Simulation summary

Within r2SCAN, Al2Ti3O (P4132, cubic) is found to have a per-atom electron population of the occupied Ti(3d) states of 2.9, a barycentre of the filled part of the Ti 3d band referenced to the Fermi energy of -1.65 eV, a per-atom electron population of the occupied Al(3p) states of 2.5, a barycentre of the filled part of the Al 3p band referenced to the Fermi energy of -3.15 eV, a per-atom electron population of the occupied O(2p) states of 4.9 and a barycentre of the filled part of the O 2p band referenced to the Fermi energy of -6.89 eV.